Calculations on SnAg6Ca2 (C2/m, No. 12) with DFT-r2SCAN yield a reflectance (λ = 450 nm) of 64 %, a reflectance (λ = 550 nm) of 70 %, a reflectance (λ = 633 nm) of 70 % and a reflectance (λ = 650 nm) of 70 %.

Calculations on Pd4Ca2Ge3Sb (P-4m2, No. 115) with DFT-r2SCAN yield a reflectance (λ = 450 nm) of 40 %, a reflectance (λ = 550 nm) of 64 %, a reflectance (λ = 633 nm) of 68 % and a reflectance (λ = 650 nm) of 69 %.